Calculated properties

According to rVV10, Sc<sub>3</sub>VO<sub>4</sub>Cl<sub>4</sub> (#42) has a volume of the conventional unit cell (48 atoms) of 870.1 Å³.
At the PET-MAD-S 1.6 (machine-learned potential) level, AuAsSn<sub>2</sub>O<sub>6</sub> (#25) shows a volume of the conventional unit cell (Z = 1) of 136.5 Å³.